First-principles data

Q: What does HSE06 give for tetragonal LaAgBi₂ (space group P4/nmm, #129)?
A: The volume of the unit cell is 226.4 Å³ and the number of formula units Z is 2.

Q: What does SOGGA11 give for Cs2CaCd2Te4 (space group C2/m)?
A: The volume of the unit cell (18 atoms) is 840.4 Å³ and the volume per atom is 46.69 Å³.

Task: estimate the BEEF-vdW result for orthorhombic CaGeO₃ perovskite.
Answer: volume of the unit cell (Z = 4) 217.6 Å³ and volume per atom 10.88 Å³

Q: What does r²SCAN+rVV10 give for NiPtS2Br2 (space group P-3m1)?
A: The volume of the unit cell is 375.8 Å³ and the number of formula units Z is 3.

Q: What does SOGGA give for monoclinic InAl₂GaO₆ (space group Cm, #8)?
A: The volume of the unit cell is 215.3 Å³ and the number of formula units Z is 2.

Q: What does r²SCAN give for monoclinic Ba₂Ac₂Si₂O₉ (space group P2₁/c, #14)?
A: The volume of the unit cell is 1047 Å³, the number of formula units Z is 4 and the volume per atom is 17.45 Å³.

Q: What does BEEF-vdW give for trigonal La₃BiSe₂ (space group P-3m1, #164)?
A: The volume of the unit cell is 190.0 Å³ and the number of atoms in the cell is 6.

Q: What does MACE-MPA-0 (machine-learned potential) give for triclinic Cu₂CdGeS₂Te₂ (space group P1, #1)?
A: The volume of the unit cell (Z = 1) is 198.4 Å³.

Task: estimate the PET-OMAD-S (machine-learned potential) result for Al3BN4 (space group P-43m).
Answer: volume of the unit cell (8 atoms) 73.93 Å³

Task: estimate the LDA result for B2 YZn.
Answer: volume of the unit cell (Z = 1) 41.81 Å³

Q: What does PET-OMAD-S (machine-learned potential) give for tetragonal Sc₂CuSi₂ (space group P4/mbm, #127)?
A: The volume of the unit cell (10 atoms) is 160.9 Å³.

Task: estimate the r²SCAN result for trigonal Zn₆SeS₂Te₃ (space group P31m, #157).
Answer: volume of the unit cell (12 atoms) 294.0 Å³

Task: estimate the r²SCAN+rVV10 result for orthorhombic YSeCl (space group Pmmn, #59).
Answer: volume of the unit cell 171.2 Å³ and number of formula units Z 2

Q: What does PBEsol give for hexagonal Tl₃InGa₂C₃ (space group P-62m, #189)?
A: The volume of the unit cell is 168.0 Å³ and the number of atoms in the cell is 9.

Q: What does r²SCAN+rVV10 give for monoclinic AgCuSbTe₃ (space group P2₁/m, #11)?
A: The volume of the unit cell (12 atoms) is 320.2 Å³ and the volume per atom is 26.68 Å³.

Task: estimate the r²SCAN+D3(BJ)-ATM result for orthorhombic Ag₂SnSe₃ (space group Cmc2₁, #36).
Answer: volume of the unit cell (Z = 4) 660.0 Å³ and volume per atom 27.50 Å³